DFT results

| compound | symmetry | system | functional | remark | result | experimental value |
|---|---|---|---|---|---|---|
| Li3Ca2SbO6 | C2/m | - | r2SCAN | - | volumetric mass density 3.90 g/cm³; ΔE vs. competing phases 4 meV atom⁻¹; cohesive energy 4.79 eV/atom | - |
| Mo2ZnO4 | Fd-3m | -1.5% uniaxial strain along [110] | r2SCAN | - | volumetric mass density 6.877 g/cm³; mean nearest-neighbour distance 1.947 Å; shortest O–neighbor distance in the first coordination shell 1.879 Å; longest O bond length in the first coordination shell 2.115 Å; average Poisson strain 0.649 % | - |
| Be3 Ni1 O1 | No. 115 | - | PBEsol | - | volumetric mass density 4.31 g/cm³; ΔE vs. competing phases 57 meV atom⁻¹; density of states at the Fermi level 0.26 per eV per atom | - |
| Cu1 La1 S1 Te1 | No. 14 | - | r2SCAN | - | volumetric mass density 6.31 g/cm³; ΔE vs. competing phases -10 meV atom⁻¹; cohesive energy 4.76 eV/atom | - |
| Ga2 O6 Ti7 | No. 12 | - | r2SCAN | - | volumetric mass density 5.34 g/cm³; ΔE vs. competing phases -12 meV atom⁻¹; cohesive energy 6.05 eV/atom; density of states at the Fermi level 0.33 per eV per atom | - |
| BaAgBSe3 | C2/m | - | r2SCAN+rVV10 | - | volumetric mass density 5.37 g/cm³ | - |
| amorphous Fe73P18Hf9 | - | - | r2SCAN | a learned potential made the glass | specific mass 8.14 g/cm³ | - |
| Hg2 Ti1 | No. 164 | - | optB86b-vdW | - | volumetric mass density 12.72 g/cm³; ΔE vs. competing phases 172 meV atom⁻¹; density of states at the Fermi level 1.01 per eV per atom | - |
| PbTe | P63/mmc | - | r2SCAN | - | volumetric mass density 7.93 g/cm³; ΔE vs. competing phases 13 meV atom⁻¹; cohesive energy 3.04 eV/atom | PbTe (Fm-3m): cohesive energy 465 kJ/mol (heats of formation); PbTe (altaite, Fm-3m): density 8.2459 g/cm³ (298 K, X-ray) |
| Nb2 O3 | No. 83 | - | r2SCAN | - | volumetric mass density 6.41 g/cm³; ΔE vs. competing phases 87 meV atom⁻¹; cohesive energy 6.78 eV/atom; density of states at the Fermi level 0.28 per eV per atom | - |
| B10 Mg2 Na1 Tb2 Zr4 | No. 164 | - | r2SCAN+rVV10 | - | volumetric mass density 5.44 g/cm³; ΔE vs. competing phases 35 meV atom⁻¹; density of states at the Fermi level 0.24 per eV per atom | - |
| Bi1 In3 P2 | No. 119 | - | r2SCAN | - | volumetric mass density 5.770 g/cm³; mean nearest-neighbour distance 2.640 Å; lattice parameter along the a axis 4.365 Å; c 18.59 Å; mean Bi-site bond distance (CN = 4) 2.845 Å | - |
| Se$_{0.43}$Ge$_{0.38}$As$_{0.19}$ glass | - | - | r2SCAN+rVV10 | a learned potential made the glass | specific mass 4.70 g/cm³ | - |
| Ba1 La1 O4 Sr2 | No. 8 | - | r2SCAN | - | volumetric mass density 5.936 g/cm³; mean nearest-neighbour distance 2.537 Å; lattice parameter along the a axis 12.31 Å; cell parameter along the b axis 3.697 Å; c 6.443 Å; angle β between the conventional lattice vectors a and c 100.5 deg | - |
| Al2 Li1 Mn1 | No. 225 | - | r2SCAN | - | volumetric mass density 3.36 g/cm³; ΔE vs. competing phases 46 meV atom⁻¹; cohesive energy 3.21 eV/atom; density of states at the Fermi level 0.38 per eV per atom | - |
| Ni1 O10 P2 Ti2 | No. 14 | - | r2SCAN+U | - | volumetric mass density 3.63 g/cm³; ΔE vs. competing phases -21 meV atom⁻¹ | - |
| Ag1 C2 O6 Y1 | No. 15 | - | r2SCAN | - | volumetric mass density 4.28 g/cm³ | - |
| chalcopyrite ZnSnP2 | I-42d | - | r2SCAN | - | volumetric mass density 4.52 g/cm³; ΔE vs. competing phases -26 meV atom⁻¹; cohesive energy 3.15 eV/atom | density 4.53 g/cm³ (chalcopyrite, from lattice constants) |
| NiNb8PTe8 | C2/m | - | r2SCAN+rVV10 | - | volumetric mass density 7.21 g/cm³; ΔE vs. competing phases 339 meV atom⁻¹; cohesive energy 4.89 eV/atom; density of states at the Fermi level 0.53 per eV per atom | - |
| Ag3 Ba1 Ga1 Se4 | No. 12 | - | r2SCAN | - | volumetric mass density 6.32 g/cm³; cohesive energy 3.43 eV/atom | - |
| Cd1 In2 O4 | No. 62 | - | LDA | - | volumetric mass density 7.96 g/cm³; ΔE vs. competing phases 65 meV atom⁻¹ | Cd1 In2 O4 (spinel, Fd-3m): density 6.92 g/cm³ (powder) |
| Au1 Gd1 Ge1 | No. 194 | - | PBEsol | - | volumetric mass density 11.23 g/cm³; mean nearest-neighbour distance 2.741 Å; lattice parameter along the a axis 4.382 Å; c 7.590 Å; mean Au-site bond distance (CN = 3) 2.530 Å | - |
| Cr3 Fe1 Te6 Ti1 | No. 146 | - | r2SCAN | - | volumetric mass density 6.42 g/cm³; ΔE vs. competing phases 89 meV atom⁻¹; cohesive energy 3.47 eV/atom; density of states at the Fermi level 0.37 per eV per atom | - |
| Li2 Mo1 O8 P2 | No. 147 | - | r2SCAN+U | - | volumetric mass density 3.32 g/cm³; ΔE vs. competing phases 34 meV atom⁻¹ | - |